First-principles data

1. Ra2NiPoO6 (R-3m): hybrid DFT (HSE06) calculated smallest valence-to-conduction band separation at the same k-point 1.91 eV, calculated band-gap energy (incl. SOC) 1.94 eV
2. TlCaMnCl6 (P-3): hybrid DFT (HSE06) calculated smallest valence-to-conduction band separation at the same k-point 1.70 eV, calculated band-gap energy (incl. SOC) 1.59 eV
3. Cs4AuI3 (Im-3m): hybrid DFT (HSE06) calculated smallest valence-to-conduction band separation at the same k-point 3.69 eV
4. Fe2VS4 (Cm): hybrid DFT (HSE06) calculated smallest valence-to-conduction band separation at the same k-point 1.01 eV